Mo8N5 (space group Cmmm) by DFT-PBE => unit cell volume 302.2 Å³, number of formula units Z 2
Sr2RuAlSe6 (space group Fm-3m) by DFT-r2SCAN => volume of the unit cell 986.5 Å³, number of formula units Z 4
Mg2TlZn (space group F-43m) by PBEsol+D3(BJ)-ATM => volume of the unit cell 320.4 Å³, number of atoms in the cell 16
SiGe2N4 (space group P2_1/m) by MACE-MPA-0 (machine-learned potential) => conventional cell volume 167.0 Å³, number of atoms in the cell 14, volume per atom 11.93 Å³
Ti3Zn2Cd (space group Cmmm) by PET-OMat-S (machine-learned potential) => unit cell volume 200.4 Å³, number of formula units Z 2
MgHgS2 (space group I-42d) by r²SCAN+rVV10 => cell volume V 381.9 Å³, number of formula units Z 4, volume per atom 23.87 Å³
Be2SnPbSb4 (space group I-4) by DFT-r2SCAN => unit-cell volume (Z = 2) 459.9 Å³
CSi3 (space group R3m) by DFT-PBE => cell volume V (hexagonal axes) 356.1 Å³, number of atoms in the cell 24, volume per atom 14.84 Å³
Y3Zn2Ga (space group P4/mmm) by PET-OMat-S (machine-learned potential) => conventional cell volume (6 atoms) 137.4 Å³
Zr3HfN4 (space group Cmmm) by DFT-PBEsol => conventional cell volume 187.2 Å³, number of formula units Z 2
B2 NiMn (space group Pm-3m) by DFT-r2SCAN => unit-cell volume 24.91 Å³, number of atoms in the cell 2
SrCu16Fe7Sn8Se32 (space group I-42m) by DFT-r2SCAN => cell volume 3004 Å³, number of formula units Z 2
Ce2Ni4InSi3 (space group P-4m2) by DFT-PBEsol => unit-cell volume 158.7 Å³, number of formula units Z 1
Sr3CaCl8 (space group Pm-3m) by DFT-PBEsol => cell volume 320.7 Å³, number of formula units Z 1
Mg2Cd4S4TeSe (space group Cm) by DFT-PBEsol => unit cell volume 626.5 Å³, number of atoms in the cell 24
Ta6CuAu (space group P4/mmm) by PET-OMAD-S (machine-learned potential) => unit cell volume 269.0 Å³, number of atoms in the cell 16
YInN2 (space group Pna2_1) by DFT-r2SCAN => cell volume V (Z = 4) 267.0 Å³, volume per atom 16.69 Å³
MgPd2Ga2Sn (space group R3m) by DFT (LDA) => cell volume V (hexagonal axes) 330.1 Å³, number of formula units Z 3
CaRhSn3 (space group I4mm) by DFT (LDA) => unit cell volume 237.9 Å³, number of atoms in the cell 10
Mg3PtZn3Ge2 (space group P-62m) by r²SCAN-L => unit cell volume (9 atoms) 155.7 Å³
CaV2O6 (space group I4mm) by DFT-HSE06 => unit cell volume 233.6 Å³, number of atoms in the cell 18
U2O2Te (space group I4/mmm) by MACE-MPA-0 (machine-learned potential) => conventional cell volume (Z = 2) 191.8 Å³
Ni2AuSn2 (space group P3m1) by PET-OMat-S (machine-learned potential) => unit cell volume 87.00 Å³, number of atoms in the cell 5
Ga4P2NSb (space group Cm) by DFT-r2SCAN => unit cell volume (16 atoms) 318.0 Å³
PbHgS2 (space group P3m1) by optB88-vdW => conventional cell volume 126.1 Å³, number of atoms in the cell 4
SnGeO4 (space group I4_1/a) by DFT-r2SCAN => cell volume V 248.4 Å³, number of formula units Z 4
CaAu5 (space group F-43m) by DFT-PBEsol => unit cell volume 460.0 Å³, number of formula units Z 4
SiGe3 (space group P-4m2) by optB88-vdW => cell volume V 92.87 Å³, number of atoms in the cell 4
CrTa2S2 (space group I4/mmm) by DFT-r2SCAN => unit-cell volume (10 atoms) 169.2 Å³
TaW (space group Cmmm) by rev-vdW-DF2 => cell volume (4 atoms) 67.10 Å³, volume per atom 16.78 Å³
Fe4Pd (space group I4/mmm) by DFT-PBE => volume of the conventional unit cell (10 atoms) 126.8 Å³
tetragonal SrCuO2 by DFT-r2SCAN => cell volume (4 atoms) 52.64 Å³